{"formula": "vacancy-ordered double perovskite Cs2PtBr6", "sg": "#225", "xc": "r²SCAN+rVV10", "electron density of states mass [m_e]": 1.1, "effective density of conduction states at 300 K [per cm³]": 3.1e+19, "distance to the next conduction band [eV]": 0.90, "hole mass [m_e]": 1.7, "hole density of states mass [m_e]": 6.3, "effective density of valence states at 300 K [per cm³]": 4e+20}
{"formula": "NaRuBr6", "sg": "#84", "xc": "r²SCAN+rVV10", "electron density of states mass [m_e]": 4.9, "effective density of conduction states at 300 K [per cm³]": 2.7e+20, "distance to the next conduction band of its spin [eV]": 0.00, "hole mass [m_e]": 5.2, "hole density of states mass [m_e]": 4.6, "effective density of valence states at 300 K [per cm³]": 2.5e+20}
{"formula": "C14H6CoKN2O8", "sg": "#88", "xc": "r²SCAN+rVV10", "electron density of states mass [m_e]": 20, "effective density of conduction states at 300 K [per cm³]": 2.2e+21, "distance to the next conduction band [eV]": 0.00, "hole density of states mass [m_e]": 22, "effective density of valence states at 300 K [per cm³]": 2.5e+21, "distance to the next valence band [eV]": 0.00}
{"formula": "A-site-ordered perovskite PrCu3Fe4O12", "xc": "r²SCAN+U", "electron density of states mass [m_e]": 27, "effective density of conduction states at 300 K [per cm³]": 3.5e+21, "distance to the next conduction band of its spin [eV]": 0.00, "hole mass [m_e]": 2.2, "hole density of states mass [m_e]": 5.5, "effective density of valence states at 300 K [per cm³]": 3.2e+20}
{"formula": "DyCo(CN)6", "sg": "#194", "xc": "DFT-r2SCAN", "electron density of states mass [m_e]": 1.7, "effective density of conduction states at 300 K [per cm³]": 5.5e+19, "distance to the next conduction band [eV]": 0.05, "hole mass [m_e]": 4.6, "hole density of states mass [m_e]": 9.4, "effective density of valence states at 300 K [per cm³]": 7.2e+20}
{"formula": "CH5FO4PSc", "sg": "#19", "xc": "r²SCAN+rVV10", "electron density of states mass [m_e]": 13, "effective density of conduction states at 300 K [per cm³]": 1.2e+21, "distance to the next conduction band [eV]": 0.00, "hole mass [m_e]": 5.4, "hole density of states mass [m_e]": 5.6, "effective density of valence states at 300 K [per cm³]": 3.3e+20}
{"formula": "CsLiIn2Br8", "sg": "#155", "xc": "r²SCAN+rVV10", "electron density of states mass [m_e]": 0.49, "effective density of conduction states at 300 K [per cm³]": 8.6e+18, "distance to the next conduction band [eV]": 0.45, "hole mass [m_e]": 2.7, "hole density of states mass [m_e]": 3.1, "effective density of valence states at 300 K [per cm³]": 1.4e+20}
{"formula": "Al2SnS4", "sg": "#66", "xc": "DFT-r2SCAN", "electron density of states mass [m_e]": 1.2, "effective density of conduction states at 300 K [per cm³]": 3.3e+19, "distance to the next conduction band [eV]": 0.19, "hole mass [m_e]": 0.52, "hole density of states mass [m_e]": 0.55, "effective density of valence states at 300 K [per cm³]": 1e+19}
{"formula": "LiFe(CO3)(SO4)", "sg": "#4", "xc": "r²SCAN+U", "electron density of states mass [m_e]": 22, "effective density of conduction states at 300 K [per cm³]": 2.5e+21, "distance to the next conduction band of its spin [eV]": 0.02, "hole density of states mass [m_e]": 28, "effective density of valence states at 300 K [per cm³]": 3.6e+21, "distance to the next valence band of its spin [eV]": 0.00}
{"formula": "C8H13BaCoNO10", "sg": "P-1", "xc": "r²SCAN+U+rVV10", "electron density of states mass [m_e]": 6.2, "effective density of conduction states at 300 K [per cm³]": 3.9e+20, "distance to the next conduction band of its spin [eV]": 0.06, "distance to the conduction bottom of the other spin [eV]": 0.47, "hole mass [m_e]": 7.3, "hole density of states mass [m_e]": 3.3}
{"formula": "Cu2Fe3Nb(PO4)6", "sg": "#1", "xc": "r²SCAN+U", "electron density of states mass [m_e]": 9.7, "effective density of conduction states at 300 K [per cm³]": 7.6e+20, "distance to the next conduction band of its spin [eV]": 1.65, "distance to the conduction bottom of the other spin [eV]": 0.40, "hole mass [m_e]": 10, "hole density of states mass [m_e]": 5.2}
{"formula": "Cs2NaSbBr6", "sg": "#225", "xc": "r²SCAN+rVV10", "electron density of states mass [m_e]": 1.2, "effective density of conduction states at 300 K [per cm³]": 3.1e+19, "distance to the next conduction band [eV]": 0.97, "hole mass [m_e]": 1.9, "hole density of states mass [m_e]": 6.9, "effective density of valence states at 300 K [per cm³]": 4.6e+20}